Calculated properties

* monoclinic Pt3InSn5 in C2/c, interstitial H: r2SCAN meta-GGA binding energy of a single interstitial H atom -1.05 eV, lattice volume expansion due to a single hydrogen interstitial 9.4 Å³, difference in total cell magnetic moment (with minus without one interstitial H atom) 0.00 Bohr magnetons
* monoclinic Ti5VC4 in C2/m, interstitial H: r2SCAN meta-GGA binding energy of a single interstitial H atom 0.82 eV, lattice volume expansion due to a single hydrogen interstitial 0.4 Å³, difference in total cell magnetic moment (with minus without one interstitial H atom) 2.55 Bohr magnetons
* NbMo5Si2 in P-4m2, interstitial H: r2SCAN meta-GGA binding energy of a single interstitial H atom -0.78 eV, lattice volume expansion due to a single hydrogen interstitial 3.7 Å³, difference in total cell magnetic moment (with minus without one interstitial H atom) 0.00 Bohr magnetons
* tetragonal MgHfN2 in I4_1/amd, interstitial H: r2SCAN meta-GGA (remark: may include the filling of a band) binding energy of a single interstitial H atom -1.58 eV
* monoclinic W2N3 in Cm, interstitial H: r2SCAN meta-GGA binding energy of a single interstitial H atom -0.33 eV, lattice volume expansion due to a single hydrogen interstitial 2.2 Å³, difference in total cell magnetic moment (with minus without one interstitial H atom) 0.00 Bohr magnetons
* monoclinic Ti5TaC5 in C2/m, interstitial H: r2SCAN meta-GGA binding energy of a single interstitial H atom 0.75 eV, lattice volume expansion due to a single hydrogen interstitial -0.1 Å³, difference in total cell magnetic moment (with minus without one interstitial H atom) 0.00 Bohr magnetons